{"compound": "amorphous 83SiO2-17Li2O (mol%)", "method": "r²SCAN+rVV10", "remark": "a learned potential made the glass", "lattice vibrational entropy at 300 K [k_B per atom]": 1.74, "zero-point energy per atom [meV/atom]": 98.7}
{"compound": "amorphous 44.7Bi2O3-37.4ZrO2-17.9Ta2O5 (mol%)", "method": "r²SCAN+rVV10", "remark": "a learned potential made the glass", "lattice vibrational entropy at 300 K [k_B per atom]": 2.97, "zero-point energy per atom [meV/atom]": 58.9}
{"compound": "amorphous 74.6HfO2-11.2Ta2O5-7.1Y2O3-7.1SiO2 (mol%)", "method": "r²SCAN+rVV10", "remark": "a learned potential made the glass", "lattice vibrational entropy at 300 K [k_B per atom]": 2.42, "zero-point energy per atom [meV/atom]": 70.0}
{"compound": "amorphous 68SiO2-26CaO-6MgO (mol%)", "method": "r²SCAN+rVV10", "remark": "a learned potential made the glass", "lattice vibrational entropy at 300 K [k_B per atom]": 1.92, "zero-point energy per atom [meV/atom]": 93.3}